Formula	Symmetry	Theory	Remark	Magnetic moment [μB per formula unit]
Ba8PtAu2In	P2/m, #10	DFT (r2SCAN)	-	0.47
KFeTi3O8	Cm, #8	r2SCAN+U	-	0.00
KAsClF3	Pbca, #61	DFT (r2SCAN)	-	0.00
FeCo2Pd3	Cm, #8	WC	another spin order may be lower	7.65